{"formula": "Ag3 Nb1 Ni1 O5", "sg": "P1̄", "xc": "PET-OMat, harmonic, at constant volume, on a structure that the potential relaxed and DFT didn't", "lattice specific heat Cv at 298 K (harmonic phonons, ML potential) [J/(mol K)]": 208}
{"formula": "Ru5PdGa6", "sg": "Immm", "xc": "r²SCAN", "energy above hull (E_hull) [meV per atom]": 1, "cohesive energy Ec [eV per atom]": 4.80, "density of states at the Fermi level [per eV per atom]": 0.45, "band value of the electronic specific heat coefficient [mJ/(mol K²)]": 12.8, "density [g/cc]": 10.5}
{"formula": "Co2 Ni5 V1", "sg": "Fmm2", "xc": "r²SCAN", "energy above hull (E_hull) [meV per atom]": 90, "cohesive energy Ec [eV per atom]": 4.71, "density of states at the Fermi level [per eV per atom]": 1.00, "band value of the electronic specific heat coefficient [mJ/(mol K²)]": 18.88, "density [g/cc]": 8.87}
{"formula": "Ag1 Lu2 Pd1", "sg": "P4/mmm", "case": "+0.5% uniaxial strain along [110]", "xc": "PBEsol+DMFT", "γel [mJ/(mol K²)]": 6.028}
{"formula": "Au4 Ca1 Pd2", "sg": "I4/mmm", "xc": "r²SCAN", "energy above hull (E_hull) [meV per atom]": 0.0, "cohesive energy Ec [eV per atom]": 3.88, "density of states at the Fermi level [per eV per atom]": 0.33, "band value of the electronic specific heat coefficient [mJ/(mol K²)]": 5.39, "density [g/cc]": 13.33, "spin-orbit-corrected formation energy per atom [eV per atom]": -0.456}
{"formula": "Au4 Sc3", "sg": "I4/mmm", "xc": "r²SCAN", "energy above hull (E_hull) [meV per atom]": 82, "cohesive energy Ec [eV per atom]": 4.47, "density of states at the Fermi level [per eV per atom]": 0.43, "band value of the electronic specific heat coefficient [mJ/(mol K²)]": 7.00, "density [g/cc]": 11.37, "spin-orbit-corrected formation energy per atom [eV per atom]": -0.802}
{"formula": "V3Nb", "sg": "P4/mmm", "xc": "PBEsol+DMFT", "γel [mJ/(mol K²)]": 22.840, "experimental value": "Nb0.25V0.75 (alloy, Im-3m): Sommerfeld coefficient = 8.8 mJ/(mol K²)"}
{"formula": "Ga1 Ir1 Sc2", "sg": "P4/mmm", "xc": "r²SCAN", "energy above hull (E_hull) [meV per atom]": 22, "cohesive energy Ec [eV per atom]": 5.39, "density of states at the Fermi level [per eV per atom]": 0.40, "band value of the electronic specific heat coefficient [mJ/(mol K²)]": 3.80, "density [g/cc]": 8.37, "spin-orbit-corrected formation energy per atom [eV per atom]": -0.873}